Calculated properties

At the DFT-HSE06 level, hydrogen at an interfacial interstitial position in the PtSi(001)/Si(001) contact (incorporated dose: 0.84x10^14 at/cm2) (remark: another sort of site lies lower; an idealized interface; the same calculation in r2SCAN failed its lab check) shows a ΔE (main interface site → interstitial site in Si interior) of 1.53 eV, an energy of an interstitial at the interface relative to the main interface site of 0.00 eV and an interstitial site energy in the bulk-like region of PtSi, referenced to the main interfacial site of 1.49 eV.
At the DFT-r2SCAN level, substitutional N on the Ge site at the GaAs/Ge(001) interface (incorporated dose: 1.55x10^14 at/cm2) shows a relative energy when substituting for Ge in the bulk-like region of Ge (main interface site = 0) of 0.39 eV, a ΔE (substituting for Ge in Ge atomic layer 7, with respect to the main interfacial site) of 0.39 eV, an energy for Ge-site substitution in the third atomic layer of Ge with respect to the main interfacial site of 0.42 eV and an energy at the substitutional site in the second Ge atomic layer relative to the main interface site of 0.00 eV.
At the DFT-HSE06 level, type-B CoSi2(111)/Si(111) interface with Al substituted for Si (incorporated dose: 1.95x10^14 at/cm2) (remark: the contact is strongly strained; an idealized interface; the same calculation in r2SCAN failed its lab check) shows a relative energy when substituting for Si in the bulk-like region of Si (main interface site = 0) of 1.66 eV, an energy for Si-site substitution in the third atomic layer of Si with respect to the main interfacial site of 1.53 eV, an energy change on moving the impurity from the main interface site to the Si site in the first atomic layer of CoSi2 of 0.00 eV and an energy for Si-site substitution in the CoSi2 interior with respect to the main interfacial site of 0.53 eV.
According to DFT-HSE06, Te incorporated on the Sb sublattice at the InAs-on-GaSb(001) interface (incorporated dose: 1.33x10^14 at/cm2) has an energy for Sb-site substitution in the GaSb interior with respect to the main interfacial site of 0.16 eV, a site energy for Sb-site substitution in the third atomic plane of GaSb (referenced to the main interfacial site) of 0.13 eV and an energy change on moving the impurity from the main interface site to the Sb site in the first atomic layer of GaSb of 0.00 eV.
According to DFT-r2SCAN, interstitial H at the Ge/Si(001) interface (incorporated dose: 1.69x10^14 at/cm2) has a ΔE (main interface site → interstitial site in Si interior) of 0.02 eV, an energy of an interstitial at the interface relative to the main interface site of 0.00 eV and a ΔE (main interface site → interstitial site in Ge interior) of 0.25 eV.
According to DFT-HSE06, F_i at the In0.5Ga0.5P/GaAs(001) heterointerface (incorporated dose: 1.56x10^14 at/cm2) has an interstitial site energy in the bulk-like region of GaAs, referenced to the main interfacial site of 0.25 eV, an energy of an interstitial at the interface relative to the main interface site of 0.00 eV and an interstitial site energy in the bulk-like region of In0.5Ga0.5P, referenced to the main interfacial site of 0.27 eV.
At the DFT-r2SCAN level, C-doped Ti5Si3(0001)/Si(111) interface (C on Si site) (incorporated dose: 1.95x10^14 at/cm2) (remark: another sort of site lies lower; the contact is strongly strained; a lone dopant may differ; an idealized interface; this method failed its lab check) shows an interstitial site energy in the bulk-like region of Ti5Si3, referenced to the main interfacial site of -1.08 eV and an energy for Si-site substitution in the Ti5Si3 interior with respect to the main interfacial site of 3.45 eV.
According to DFT-r2SCAN, S-doped TiSi(010)/Si(110) interface (S on Si site) (incorporated dose: 1.59x10^14 at/cm2) (remark: the contact is strongly strained; an idealized interface; this method failed its lab check) has a relative energy when substituting for Si in the bulk-like region of Si (main interface site = 0) of 2.40 eV, a ΔE (main interface site → interstitial site in Si interior) of 2.32 eV, an energy on the substitutional site in the fifth atomic layer of Si relative to the main interface site of 2.33 eV, an energy for Si-site substitution in the third atomic layer of Si with respect to the main interfacial site of 1.77 eV, an energy difference ΔE for Si-site substitution in the first Si atomic layer, measured from the main interface site of 0.00 eV and a ΔE (substituting for Si in TiSi atomic layer 2, relative to the main interface site) of 0.40 eV.